Calculated properties

[r2SCAN] Mg5Zn12Ga2 [C2/m]: E above hull = 109 meV per atom, cohesive energy (E_coh) = 1.70 eV per atom, density of states at the Fermi level = 0.27 per eV per atom, bare electronic specific heat coefficient γ = 12.0 mJ/(mol K²), volumetric mass density = 5.44 g/cm³
[r2SCAN] Ti5FeSb3 [P6_3/mcm]: E above hull = 0.0 meV per atom, cohesive energy (E_coh) = 4.48 eV per atom, density of states at the Fermi level = 0.70 per eV per atom, bare electronic specific heat coefficient γ = 14.85 mJ/(mol K²), volumetric mass density = 6.94 g/cm³, E_form (SOC) = -0.506 eV per atom
[PBEsol+DMFT] Co2NiCu2 [C2/m]: electronic specific-heat coefficient γ = 84.25 mJ/(mol K²)
[r2SCAN] C15 YFe2 [Fd-3m]: vib. entropy (50 K) = 7.8 J/(mol K), vib. entropy (100 K) = 31.8 J/(mol K), vib. entropy (200 K) = 73.2 J/(mol K), vib. entropy (298 K) = 100.8 J/(mol K), vib. entropy (600 K) = 151.8 J/(mol K), vib. entropy (1000 K) = 189.9 J/(mol K)
[r2SCAN] ScNiZn2 [F-43m]: E above hull = 89 meV per atom, cohesive energy (E_coh) = 3.23 eV per atom, density of states at the Fermi level = 0.58 per eV per atom, bare electronic specific heat coefficient γ = 5.44 mJ/(mol K²), volumetric mass density = 6.73 g/cm³
[r2SCAN] NiAl3 with Ga on 7 of 24 Al sites: ΔV/V on formation from the elements = -5.53 %, formation enthalpy ΔHf = -0.364 eV/atom, formation energy relative to competing phases = 0.042 eV/atom
[r2SCAN] ScNi4Al8 [I4/mmm]: E above hull = 8 meV per atom, cohesive energy (E_coh) = 4.56 eV per atom, density of states at the Fermi level = 0.34 per eV per atom, bare electronic specific heat coefficient γ = 10.3 mJ/(mol K²), volumetric mass density = 4.60 g/cm³
[PBEsol+DMFT] Ge2TiNbO6 [R3]: electronic specific-heat coefficient γ = 19.36 mJ/(mol K²)
[r²SCAN+U] Ba2TaWO6 [Fm-3m]: Cv(50 K) = 43 J/(mol K), Cv(100 K) = 103 J/(mol K), Cv(200 K) = 171 J/(mol K), Cv(298 K) = 203 J/(mol K), Cv(600 K) = 235 J/(mol K), Cv(1000 K) = 244 J/(mol K)
[r2SCAN] Hf2AgAu [Pmma]: E above hull = 0.0 meV per atom, cohesive energy (E_coh) = 5.11 eV per atom, density of states at the Fermi level = 0.48 per eV per atom, bare electronic specific heat coefficient γ = 4.56 mJ/(mol K²), volumetric mass density = 14.26 g/cm³, E_form (SOC) = -0.371 eV per atom
[r2SCAN] ThPdIn [P-62m]: vib. entropy (50 K) = 21.6 J/(mol K), vib. entropy (100 K) = 57.3 J/(mol K), vib. entropy (200 K) = 104.1 J/(mol K), vib. entropy (298 K) = 132.9 J/(mol K), vib. entropy (600 K) = 184.8 J/(mol K), vib. entropy (1000 K) = 222.9 J/(mol K)
[PET-OMat, harmonic, at constant volume, on a structure that the potential relaxed and DFT didn't] Ti8Si [P-3m1]: harmonic heat capacity at 298 K by a learned potential = 207.0 J/(mol K)
[r²SCAN+U] Ba3MnSb2O6 [P-3m1]: Cv(50 K) = 78 J/(mol K), Cv(100 K) = 161 J/(mol K), Cv(200 K) = 236 J/(mol K), Cv(298 K) = 265 J/(mol K), Cv(600 K) = 289 J/(mol K), Cv(1000 K) = 295 J/(mol K)
[r2SCAN] Ta3B2 [P4/mbm]: Cv(50 K) = 16.0 J/(mol K), Cv(100 K) = 48.0 J/(mol K), Cv(200 K) = 82.0 J/(mol K), Cv(298 K) = 100.0 J/(mol K), Cv(600 K) = 117.0 J/(mol K), Cv(1000 K) = 122.0 J/(mol K)
[PBEsol+DMFT] NiAlH6 [R-3]: electronic specific-heat coefficient γ = 2.640 mJ/(mol K²)
[r2SCAN] YMg14Cu [Amm2]: E above hull = 63 meV per atom, cohesive energy (E_coh) = 1.98 eV per atom, density of states at the Fermi level = 0.42 per eV per atom, bare electronic specific heat coefficient γ = 15.7 mJ/(mol K²), volumetric mass density = 2.28 g/cm³